Computed values

Na3Np2VSe6 (C2/m) by r²SCAN -> field gradient Vzz (V) -1.23 ×10²¹ V/m², field gradient's asymmetry (V) 0.80, quadrupole coupling size (V) 1.55 MHz, highest NQR line (V) 0.310 MHz
Zr₄ZnP (P4/mcc, No. 124) by r²SCAN -> field gradient Vzz (Zr) 5.86 ×10²¹ V/m², field gradient's asymmetry (Zr) 0.12, quadrupole coupling size (Zr) 24.9 MHz, highest NQR line (Zr) 7.46 MHz, field gradient Vzz (Zn) 2.22 ×10²¹ V/m², field gradient's asymmetry (Zn) 0.00
ScMg₃Pd₄ (P4/mmm, No. 123) by r²SCAN -> field gradient Vzz (Sc) 1.10 ×10²¹ V/m², field gradient's asymmetry (Sc) 0.00, quadrupole coupling size (Sc) 5.84 MHz, highest NQR line (Sc) 1.25 MHz, field gradient Vzz (Pd) 4.14 ×10²¹ V/m², field gradient's asymmetry (Pd) 0.77
Ti₅Co (Cmcm, No. 63) by r²SCAN -> field gradient Vzz (Co) -3.18 ×10²¹ V/m², field gradient's asymmetry (Co) 0.36, quadrupole coupling size (Co) 32.3 MHz, highest NQR line (Co) 6.83 MHz
Sr2P7I (P213) by r2SCAN+rVV10 -> field gradient Vzz (I) -8.56 ×10²¹ V/m², field gradient's asymmetry (I) 0.00, quadrupole coupling size (I) 142 MHz, highest NQR line (I) 42.7 MHz
Ga₂TeSe₂ (I4₁md, No. 109) by r2SCAN+rVV10 -> field gradient Vzz (Ga) -4.66 ×10²¹ V/m², field gradient's asymmetry (Ga) 0.38, quadrupole coupling size (Ga) 19.3 MHz, highest NQR line (Ga) 9.87 MHz, field gradient Vzz (Te) -54.1 ×10²¹ V/m², field gradient's asymmetry (Te) 0.43
Sc2MgC (R-3m) by r²SCAN -> field gradient Vzz (Sc) 1.18 ×10²¹ V/m², field gradient's asymmetry (Sc) 0.00, quadrupole coupling size (Sc) 6.28 MHz, highest NQR line (Sc) 1.35 MHz, field gradient Vzz (Mg) -1.26 ×10²¹ V/m², field gradient's asymmetry (Mg) 0.00
BaFeAsO (P4/nmm, No. 129) by r²SCAN -> field gradient Vzz (As) -4.17 ×10²¹ V/m², field gradient's asymmetry (As) 0.01, quadrupole coupling size (As) 31.4 MHz, highest NQR line (As) 15.7 MHz, field gradient Vzz (O) -0.97 ×10²¹ V/m², field gradient's asymmetry (O) 0.00
BiPtTe (Pmn2₁, No. 31) by r2SCAN+rVV10 -> field gradient Vzz (Bi) 53.0 ×10²¹ V/m², field gradient's asymmetry (Bi) 0.03, quadrupole coupling size (Bi) 541 MHz, highest NQR line (Bi) 90.1 MHz, field gradient Vzz (Te) 13.4 ×10²¹ V/m², field gradient's asymmetry (Te) 0.27
CsTbCdTe₃ (Cmcm, No. 63) by r2SCAN+rVV10 -> field gradient Vzz (Cs) 3.04 ×10²¹ V/m², field gradient's asymmetry (Cs) 0.25, quadrupole coupling size (Cs) 0.252 MHz, highest NQR line (Cs) 0.054 MHz, field gradient Vzz (Cd) -5.06 ×10²¹ V/m², field gradient's asymmetry (Cd) 0.41
TlCuAsSe₃ (P2₁/m, No. 11) by r2SCAN+rVV10 -> field gradient Vzz (As) -2.32 ×10²¹ V/m², field gradient's asymmetry (As) 0.06, quadrupole coupling size (As) 17.5 MHz, highest NQR line (As) 8.73 MHz
V2Fe2Co2GaAl (P-4m2) by r²SCAN -> field gradient Vzz (Fe) 0.41 ×10²¹ V/m², field gradient's asymmetry (Fe) 0.26, field gradient Vzz (Co) -0.35 ×10²¹ V/m², field gradient's asymmetry (Co) 0.77, quadrupole coupling size (Co) 3.54 MHz, highest NQR line (Co) 0.711 MHz
Mg₆InSn₁₂ (R3̄, No. 148) by r²SCAN -> field gradient Vzz (Mg) 0.51 ×10²¹ V/m², field gradient's asymmetry (Mg) 0.61, quadrupole coupling size (Mg) 2.45 MHz, highest NQR line (Mg) 0.693 MHz, field gradient Vzz (In) 6.16 ×10²¹ V/m², field gradient's asymmetry (In) 0.00
spinel CoCr₂O₄ by r2SCAN+U -> field gradient Vzz (Co) 0.00 ×10²¹ V/m², field gradient Vzz (Cr) -1.52 ×10²¹ V/m², field gradient's asymmetry (Cr) 0.00, quadrupole coupling size (Cr) 5.51 MHz, highest NQR line (Cr) 2.75 MHz, field gradient Vzz (O) 1.47 ×10²¹ V/m²
perovskite LaZrO₂N by r²SCAN -> field gradient Vzz (La) -11.9 ×10²¹ V/m², field gradient's asymmetry (La) 1, quadrupole coupling size (La) 59.5 MHz, highest NQR line (La) 11.4 MHz, field gradient Vzz (Zr) -8.71 ×10²¹ V/m², field gradient's asymmetry (Zr) 0.16
SrPuIrO₆ (P3̄1c, No. 163) by r2SCAN+U -> field gradient Vzz (Sr) -4.06 ×10²¹ V/m², field gradient's asymmetry (Sr) 0.46, quadrupole coupling size (Sr) 30.0 MHz, highest NQR line (Sr) 4.91 MHz, field gradient Vzz (O) 7.90 ×10²¹ V/m², field gradient's asymmetry (O) 0.96
MgCoGa₂ (P2₁/c, No. 14) by r²SCAN -> field gradient Vzz (Mg) -1.18 ×10²¹ V/m², field gradient's asymmetry (Mg) 0.32, quadrupole coupling size (Mg) 5.70 MHz, highest NQR line (Mg) 1.68 MHz, field gradient Vzz (Co) 1.74 ×10²¹ V/m², field gradient's asymmetry (Co) 0.41
Ca₆RhAu₂ (P6̄2m, No. 189) by r²SCAN -> field gradient Vzz (Rh) 5.89 ×10²¹ V/m², field gradient's asymmetry (Rh) 0.00
RhPtCu2 (C2/m) by r²SCAN -> field gradient Vzz (Rh) -5.09 ×10²¹ V/m², field gradient's asymmetry (Rh) 0.93, field gradient Vzz (Cu) -1.35 ×10²¹ V/m², field gradient's asymmetry (Cu) 0.25, quadrupole coupling size (Cu) 7.17 MHz, highest NQR line (Cu) 3.62 MHz
LaCu3P2 (C2/m) by r²SCAN -> field gradient Vzz (La) 6.08 ×10²¹ V/m², field gradient's asymmetry (La) 0.34, quadrupole coupling size (La) 30.3 MHz, highest NQR line (La) 6.42 MHz
cubic K₂SiF₆ (Fm3̄m, No. 225) by r²SCAN -> field gradient Vzz (K) 0.00 ×10²¹ V/m², field gradient Vzz (Si) 0.00 ×10²¹ V/m², field gradient Vzz (F) 10.6 ×10²¹ V/m², field gradient's asymmetry (F) 0.00
Rb₄TlCu₃F₁₂ (Im3̄m, No. 229) by r2SCAN+U -> field gradient Vzz (Rb) 4.61 ×10²¹ V/m², field gradient's asymmetry (Rb) 0.00, quadrupole coupling size (Rb) 14.9 MHz, highest NQR line (Rb) 7.43 MHz, field gradient Vzz (Tl) 0.00 ×10²¹ V/m², field gradient Vzz (Cu) 29.0 ×10²¹ V/m²
Ca₆Ga₅Al (Cmmm, No. 65) by r²SCAN -> field gradient Vzz (Al) 0.12 ×10²¹ V/m², field gradient's asymmetry (Al) 0.92, quadrupole coupling size (Al) 0.419 MHz, highest NQR line (Al) 0.112 MHz
Ba₂Cr₄GeSe₁₀ (P1̄, No. 2) by r2SCAN+rVV10 -> field gradient Vzz (Ge) 1.47 ×10²¹ V/m², field gradient's asymmetry (Ge) 0.80, quadrupole coupling size (Ge) 6.95 MHz, highest NQR line (Ge) 1.10 MHz